{"compound": "Sr3CaCu2O6", "space_group": "Cm", "system": "calculated at 300 K", "method": "r²SCAN", "cubic-to-harmonic force ratio in percent at classical thermal displacements": 17, "percentage contribution of four-phonon processes to the scattering of heat-carrying phonons": 5, "percentage of κ_lat carried by phonon coherences": 7}
{"compound": "InPSeS3", "space_group": "P1", "system": "at 300 K", "method": "r²SCAN+rVV10", "cubic-to-harmonic force ratio in percent at classical thermal displacements": 16, "percentage contribution of four-phonon processes to the scattering of heat-carrying phonons": 13, "percentage of κ_lat carried by phonon coherences": 1}
{"compound": "ordered Ga0.125Al0.875N", "space_group": "Cm", "system": "calculated at 300 K", "method": "r²SCAN", "cubic-to-harmonic force ratio in percent at classical thermal displacements": 12, "percentage contribution of four-phonon processes to the scattering of heat-carrying phonons": 2}
{"compound": "TiIrZnAl", "space_group": "F-43m", "system": "calculated at 300 K", "method": "r²SCAN", "cubic-to-harmonic force ratio in percent at classical thermal displacements": 14, "percentage contribution of four-phonon processes to the scattering of heat-carrying phonons": 23, "percentage of κ_lat carried by phonon coherences": 4}
{"compound": "Al2O3", "space_group": "C2/m", "system": "calculated at 300 K", "method": "r²SCAN", "cubic-to-harmonic force ratio in percent at classical thermal displacements": 12, "percentage contribution of four-phonon processes to the scattering of heat-carrying phonons": 13, "percentage of κ_lat carried by phonon coherences": 5}
{"compound": "CsCd4P3", "space_group": "P4/mmm", "system": "calculated at 300 K", "method": "r²SCAN+rVV10", "cubic-to-harmonic force ratio in percent at classical thermal displacements": 26, "percentage contribution of four-phonon processes to the scattering of heat-carrying phonons": 17, "percentage of κ_lat carried by phonon coherences": 8}
{"compound": "Cs3Re3S4I4", "space_group": "Fm-3m", "system": "calculated at 300 K", "method": "r²SCAN+rVV10", "cubic-to-harmonic force ratio in percent at classical thermal displacements": 13, "percentage contribution of four-phonon processes to the scattering of heat-carrying phonons": 13, "percentage of κ_lat carried by phonon coherences": 31}
{"compound": "Na3Li3Cr2F12", "space_group": "Ia-3d", "system": "at 300 K", "method": "r²SCAN+U", "cubic-to-harmonic force ratio in percent at classical thermal displacements": 20, "percentage contribution of four-phonon processes to the scattering of heat-carrying phonons": 12, "percentage of κ_lat carried by phonon coherences": 43}
{"compound": "YSi2", "space_group": "P6/mmm", "system": "calculated at 300 K", "method": "r²SCAN", "cubic-to-harmonic force ratio in percent at classical thermal displacements": 24, "percentage contribution of four-phonon processes to the scattering of heat-carrying phonons": 4, "percentage of κ_lat carried by phonon coherences": 5}
{"compound": "Zn4OS3", "space_group": "P-43m", "system": "at 300 K", "method": "r²SCAN", "cubic-to-harmonic force ratio in percent at classical thermal displacements": 21, "percentage contribution of four-phonon processes to the scattering of heat-carrying phonons": 18, "percentage of κ_lat carried by phonon coherences": 1}
{"compound": "PaOI2", "space_group": "R3m", "system": "calculated at 600 K", "method": "r²SCAN+rVV10", "cubic-to-harmonic force ratio in percent at classical thermal displacements": 22, "percentage contribution of four-phonon processes to the scattering of heat-carrying phonons": 16, "percentage of κ_lat carried by phonon coherences": 2}
{"compound": "CuInHfS4", "space_group": "Imma", "system": "calculated at 300 K", "method": "r²SCAN", "cubic-to-harmonic force ratio in percent at classical thermal displacements": 20, "percentage contribution of four-phonon processes to the scattering of heat-carrying phonons": 15, "percentage of κ_lat carried by phonon coherences": 6}
{"compound": "PbFeO(BO3)", "space_group": "Pnma", "system": "calculated at 300 K", "method": "r²SCAN+U", "cubic-to-harmonic force ratio in percent at classical thermal displacements": 14, "percentage contribution of four-phonon processes to the scattering of heat-carrying phonons": 8, "percentage of κ_lat carried by phonon coherences": 11}
{"compound": "Y6Al2SiS14", "space_group": "P3", "system": "at 600 K", "method": "r²SCAN", "cubic-to-harmonic force ratio in percent at classical thermal displacements": 23, "percentage contribution of four-phonon processes to the scattering of heat-carrying phonons": 12, "percentage of κ_lat carried by phonon coherences": 34}
{"compound": "ordered Mg0.5Zn0.5Se", "space_group": "Pna21", "system": "calculated at 300 K", "method": "r²SCAN+rVV10", "cubic-to-harmonic force ratio in percent at classical thermal displacements": 22, "percentage contribution of four-phonon processes to the scattering of heat-carrying phonons": 15, "percentage of κ_lat carried by phonon coherences": 1}
{"compound": "NaDyPd6O8", "space_group": "Pm-3", "system": "calculated at 600 K", "method": "r²SCAN", "cubic-to-harmonic force ratio in percent at classical thermal displacements": 22, "percentage contribution of four-phonon processes to the scattering of heat-carrying phonons": 18, "percentage of κ_lat carried by phonon coherences": 8}
{"compound": "Pr2O2Te", "space_group": "I4/mmm", "system": "calculated at 300 K", "method": "r²SCAN", "cubic-to-harmonic force ratio in percent at classical thermal displacements": 15, "percentage contribution of four-phonon processes to the scattering of heat-carrying phonons": 15, "percentage of κ_lat carried by phonon coherences": 1}
{"compound": "CuAlZrS4", "space_group": "Imma", "system": "calculated at 300 K", "method": "r²SCAN", "cubic-to-harmonic force ratio in percent at classical thermal displacements": 19, "percentage contribution of four-phonon processes to the scattering of heat-carrying phonons": 11, "percentage of κ_lat carried by phonon coherences": 10}
{"compound": "DyCl3", "space_group": "Cmcm", "system": "calculated at 600 K", "method": "r²SCAN+rVV10", "cubic-to-harmonic force ratio in percent at classical thermal displacements": 24, "percentage contribution of four-phonon processes to the scattering of heat-carrying phonons": 13, "percentage of κ_lat carried by phonon coherences": 11}
{"compound": "Ca2NiTeO6", "space_group": "P21/c", "system": "calculated at 600 K", "method": "r²SCAN+U", "cubic-to-harmonic force ratio in percent at classical thermal displacements": 20, "percentage contribution of four-phonon processes to the scattering of heat-carrying phonons": 14, "percentage of κ_lat carried by phonon coherences": 22}
{"compound": "BaCaMgP2", "space_group": "Cmc21", "system": "calculated at 600 K", "method": "r²SCAN+rVV10", "cubic-to-harmonic force ratio in percent at classical thermal displacements": 24, "percentage contribution of four-phonon processes to the scattering of heat-carrying phonons": 11, "percentage of κ_lat carried by phonon coherences": 12}
{"compound": "Co2PtS4", "space_group": "Fd-3m", "system": "at 600 K", "method": "r²SCAN", "cubic-to-harmonic force ratio in percent at classical thermal displacements": 25, "percentage contribution of four-phonon processes to the scattering of heat-carrying phonons": 7, "percentage of κ_lat carried by phonon coherences": 6}
{"compound": "LaAuO3", "space_group": "Pbcm", "system": "at 300 K", "method": "r²SCAN", "cubic-to-harmonic force ratio in percent at classical thermal displacements": 15, "percentage contribution of four-phonon processes to the scattering of heat-carrying phonons": 4, "percentage of κ_lat carried by phonon coherences": 3}
{"compound": "SrAl2Te2Se2", "space_group": "Cccm", "system": "at 600 K", "method": "r²SCAN+rVV10", "cubic-to-harmonic force ratio in percent at classical thermal displacements": 26, "percentage contribution of four-phonon processes to the scattering of heat-carrying phonons": 28, "percentage of κ_lat carried by phonon coherences": 24}
{"compound": "Sm3FeAlS7", "space_group": "P63", "system": "calculated at 300 K", "method": "r²SCAN", "cubic-to-harmonic force ratio in percent at classical thermal displacements": 19, "percentage contribution of four-phonon processes to the scattering of heat-carrying phonons": 18, "percentage of κ_lat carried by phonon coherences": 44}
{"compound": "Ba2ZnSc(BO3)3", "space_group": "P-1", "system": "at 300 K", "method": "r²SCAN", "cubic-to-harmonic force ratio in percent at classical thermal displacements": 14, "percentage contribution of four-phonon processes to the scattering of heat-carrying phonons": 8, "percentage of κ_lat carried by phonon coherences": 14}
{"compound": "SrRuSbO6", "space_group": "P312", "system": "calculated at 600 K", "method": "r²SCAN", "cubic-to-harmonic force ratio in percent at classical thermal displacements": 20, "percentage contribution of four-phonon processes to the scattering of heat-carrying phonons": 9, "percentage of κ_lat carried by phonon coherences": 8}
{"compound": "RuSbO4", "space_group": "I41md", "system": "calculated at 600 K", "method": "r²SCAN", "cubic-to-harmonic force ratio in percent at classical thermal displacements": 18, "percentage contribution of four-phonon processes to the scattering of heat-carrying phonons": 6, "percentage of κ_lat carried by phonon coherences": 4}
{"compound": "BaTi4O9", "space_group": "Pmmn", "system": "at 300 K", "method": "r²SCAN", "cubic-to-harmonic force ratio in percent at classical thermal displacements": 15, "percentage contribution of four-phonon processes to the scattering of heat-carrying phonons": 10, "percentage of κ_lat carried by phonon coherences": 29}
{"compound": "hexagonal Ga2S3", "space_group": "P61", "system": "at 300 K", "method": "r²SCAN", "cubic-to-harmonic force ratio in percent at classical thermal displacements": 17, "percentage contribution of four-phonon processes to the scattering of heat-carrying phonons": 9, "percentage of κ_lat carried by phonon coherences": 3}
{"compound": "B8O", "space_group": "Cm", "system": "calculated at 300 K", "method": "r²SCAN", "cubic-to-harmonic force ratio in percent at classical thermal displacements": 11, "percentage contribution of four-phonon processes to the scattering of heat-carrying phonons": 1, "percentage of κ_lat carried by phonon coherences": 0.00}
{"compound": "CmHBr2", "space_group": "P63/mmc", "system": "calculated at 600 K", "method": "r²SCAN+rVV10", "cubic-to-harmonic force ratio in percent at classical thermal displacements": 25, "percentage contribution of four-phonon processes to the scattering of heat-carrying phonons": 11, "percentage of κ_lat carried by phonon coherences": 2}